First-principles data

r2SCAN meta-GGA predicts that a hexagonal intermetallic Pd3Au7(0001) slab (No. 174) (slab: large) has an adsorption energy of O by r2SCAN of 2.46 eV, an adsorption energy of OOH by r2SCAN of 4.23 eV and an adsorption energy of O less that of OOH by r2SCAN of -1.76 eV.